Calculations on ordered Hg0.25Zn0.75S0.75Te0.125Se0.125 in No. 6 with Stillinger-Weber (force field) yield a volume of the conventional unit cell (16 atoms) of 356.9 Å³.

With r²SCAN+U, we obtain for titanium(III) oxide (Ti2O3) in No. 9 a volume of the conventional unit cell (Z = 8) of 456.8 Å³ and a volume per atom of 11.42 Å³.

With HSE12s, we obtain for PtPd3 in No. 25 (remark: doubtful) a volume of the conventional unit cell (Z = 1) of 59.85 Å³.

Calculations on PaCuPO in No. 129 with r2SCAN yield a volume of the conventional unit cell (Z = 2) of 118.4 Å³.

Calculations on Ni8Pd in I4/mmm with r2SCAN yield a volume of the conventional unit cell (18 atoms) of 198.9 Å³ and a volume per atom of 11.05 Å³.

With r²SCAN+U, we obtain for Li4Fe3TeO12 in No. 3 a volume of the conventional unit cell (20 atoms) of 192.4 Å³.

With r2SCAN, we obtain for YScO3 in R3c a volume of the conventional unit cell (hexagonal axes) of 385.2 Å³ and a number of formula units Z of 6.

With PBE, we obtain for FePd in C2/m a volume of the conventional unit cell of 111.1 Å³ and a number of formula units Z of 4.

Calculations on RbCeOSe in Pmm2 with SevenNet-l3i5 (machine-learned potential) yield a volume of the conventional unit cell (Z = 1) of 133.1 Å³.

Calculations on Sn2As2Te5 in No. 164 with r²SCAN+rVV10 yield a volume of the conventional unit cell (Z = 1) of 265.1 Å³ and a volume per atom of 29.46 Å³.

With r2SCAN, we obtain for ScHf4N5 in R-3m a volume of the conventional unit cell (hexagonal axes) of 346.2 Å³ and a number of atoms in the cell of 30.

Calculations on Cs2PbZnO4 in I-4 with r2SCAN yield a volume of the conventional unit cell of 323.4 Å³ and a number of atoms in the cell of 16.

With PBE, we obtain for La5Sn3 in P63/mcm a volume of the conventional unit cell of 552.3 Å³ and a number of formula units Z of 2.

With SCAN+rVV10, we obtain for NaAlTe2 in No. 140 a volume of the conventional unit cell (16 atoms) of 458.0 Å³ and a volume per atom of 28.63 Å³.

Calculations on InGaAl2O6 in No. 15 with HSE06 yield a volume of the conventional unit cell of 464.2 Å³ and a number of formula units Z of 4.

Calculations on C10H10Br4Cl2N2O2U in No. 2 with r²SCAN+rVV10 yield a volume of the conventional unit cell of 466.6 Å³ and a number of atoms in the cell of 31.

Calculations on Ac3Ni2MnO9 in No. 164 with r²SCAN+U yield a volume of the conventional unit cell (Z = 1) of 180.9 Å³.

With PBEsol, we obtain for Zr2InB in P63/mmc a volume of the conventional unit cell of 153.7 Å³ and a number of atoms in the cell of 8.

With r2SCAN, we obtain for Sr2LaZn6 in No. 191 a volume of the conventional unit cell of 218.2 Å³ and a number of formula units Z of 1.

Calculations on gold (Au) in No. 225 with PET-OMat-S (machine-learned potential) yield a volume of the conventional unit cell (4 atoms) of 71.76 Å³.

With r2SCAN, we obtain for Rb2HgRuF6 in No. 225 a volume of the conventional unit cell (40 atoms) of 842.3 Å³.

Calculations on InB4P5 in R3m with r2SCAN yield a volume of the conventional unit cell (hexagonal axes, 30 atoms) of 428.7 Å³.

Calculations on PbLaSbO6 in No. 149 with HSE06 yield a volume of the conventional unit cell (9 atoms) of 133.0 Å³ and a volume per atom of 14.78 Å³.

Calculations on ScSn in No. 63 with r2SCAN yield a volume of the conventional unit cell of 189.9 Å³ and a number of formula units Z of 4.